| crystal | space group | method | result |
|---|---|---|---|
| Zr<sub>2</sub>AlO | P6<sub>3</sub>/mmc, no. 194 | r²SCAN | volume of the unit cell (Z = 2) 128.0 Å³; volume per atom 16.00 Å³ |
| CdBe4S2Se3 | Imm2 | SCAN+rVV10 | volume of the unit cell 355.1 Å³; number of atoms in the cell 20 |
| V<sub>5</sub>Ir<sub>4</sub>Pd | P4/mmm, no. 123 | optPBE-vdW | volume of the unit cell 141.0 Å³; number of formula units Z 1; volume per atom 14.10 Å³ |
| strontium zinc oxide (SrZnO<sub>2</sub>) | Cmcm, no. 63 | SevenNet-0 (machine-learned potential) | volume of the unit cell 229.2 Å³; number of formula units Z 4 |
| Mn<sub>2</sub>F<sub>5</sub> | C2/c, no. 15 | PBE+U | volume of the unit cell (28 atoms) 496.4 Å³ |
| AgGaS2 | Pna21 | PBEsol | volume of the unit cell 335.9 Å³; number of atoms in the cell 16 |
| HfNb3O8 | Immm | PBEsol | volume of the unit cell 284.4 Å³; number of formula units Z 2 |
| LaCeO<sub>2</sub>S | P3m1, no. 156 | r²SCAN | volume of the unit cell (5 atoms) 97.25 Å³ |
| Sn<sub>3</sub>SiGeC<sub>3</sub> | R3m, no. 160 | PBE | volume of the unit cell (hexagonal axes) 419.6 Å³; number of formula units Z 3 |
| InGaAl4Sb6 | Cm | PBEsol | volume of the unit cell 720.8 Å³; number of formula units Z 2; volume per atom 30.03 Å³ |
| Ni<sub>3</sub>AgCuAl<sub>3</sub> | Pmm2, no. 25 | SevenNet-0 (machine-learned potential) | volume of the unit cell (Z = 1) 104.7 Å³ |
| La3Th | R-3m | r²SCAN | volume of the unit cell (hexagonal axes, 24 atoms) 849.6 Å³; volume per atom 35.40 Å³ |
| K<sub>2</sub>TlCdF<sub>5</sub> | Immm, no. 71 | r²SCAN | volume of the unit cell 337.0 Å³; number of formula units Z 2; volume per atom 18.72 Å³ |
| Fe<sub>3</sub>CuAl<sub>4</sub> | P4/mmm, no. 123 | r²SCAN | volume of the unit cell (Z = 2) 205.1 Å³; volume per atom 12.82 Å³ |
| Ag2SnSeTe2 | Cmc21 | PET-OMat-S (machine-learned potential) | volume of the unit cell 778.6 Å³; number of atoms in the cell 24; volume per atom 32.44 Å³ |
| α-tellurium dioxide | - | PBEsol | volume of the unit cell (12 atoms) 173.0 Å³ |
| Ga<sub>3</sub>Te<sub>4</sub>I<sub>2</sub>Br<sub>9</sub> | P1, no. 1 | r²SCAN+rVV10 | volume of the unit cell (Z = 1) 675.9 Å³ |
| Zr<sub>6</sub>AgSn | Pm-3, no. 200 | OFR2 | volume of the unit cell (Z = 1) 170.2 Å³; volume per atom 21.28 Å³ |
| LaZnAl2Si | I4mm | vdW-DF-C09 | volume of the unit cell 192.1 Å³; number of formula units Z 2 |
| Sc2YN3 | Immm | r²SCAN | volume of the unit cell (Z = 2) 150.8 Å³ |
| Ca<sub>3</sub>In | Fm-3m, no. 225 | LDA | volume of the unit cell (16 atoms) 480.0 Å³ |
| CdMgAl<sub>2</sub>Ga<sub>2</sub>O<sub>8</sub> | Imm2, no. 44 | PBEsol | volume of the unit cell 293.4 Å³; number of formula units Z 2 |
| ZrHfMo<sub>2</sub>Si<sub>4</sub> | Pmm2, no. 25 | r²SCAN | volume of the unit cell 131.0 Å³; number of formula units Z 1 |
| cobalt monogermanide (CoGe) | Pnma, no. 62 | r²SCAN-L | volume of the unit cell (Z = 4) 104.9 Å³ |
| Ru<sub>3</sub>Rh | P6<sub>3</sub>/mmc, no. 194 | PET-OMat-S (machine-learned potential) | volume of the unit cell 110.6 Å³; number of formula units Z 2; volume per atom 13.83 Å³ |
| Mn<sub>8</sub>B<sub>3</sub>C | P422, no. 89 | MACE-MPA-0 (machine-learned potential) | volume of the unit cell 103.6 Å³; number of formula units Z 1 |
| Ir<sub>4</sub>Co<sub>5</sub>Ni | P4/mmm, no. 123 | PBEsol | volume of the unit cell 118.6 Å³; number of atoms in the cell 10; volume per atom 11.86 Å³ |
| Cs<sub>2</sub>MgCl<sub>4</sub> | I4/mmm, no. 139 | PBEsol | volume of the unit cell (14 atoms) 427.1 Å³ |
| CuHg<sub>2</sub>InTe<sub>4</sub> | Cm, no. 8 | HISS | volume of the unit cell (16 atoms) 517.6 Å³ |
| Hf<sub>3</sub>ZrSe<sub>8</sub> | C2/m, no. 12 | PET-MAD-S 1.6 (machine-learned potential) | volume of the unit cell 606.6 Å³; number of formula units Z 2 |
| cesium platinide (Cs<sub>2</sub>Pt) | P6<sub>3</sub>/mmc, no. 194 | HSE06+D3 | volume of the unit cell 249.3 Å³; number of atoms in the cell 6; volume per atom 41.55 Å³ |
| ScAg<sub>2</sub> | I4/mmm, no. 139 | PBE | volume of the unit cell (Z = 2) 114.1 Å³ |